a hydrogen-like model (on r²SCAN+rVV10's band mass) run on antiperovskite Sr3SnO (Pm-3m), La on Sr's site (remark: a hydrogen-like estimate) finished: defect's deepest level by HSE06, from the nearer band edge = 0.00 eV, La's donor level below the conduction-band bottom, by HSE06 = 0.00 eV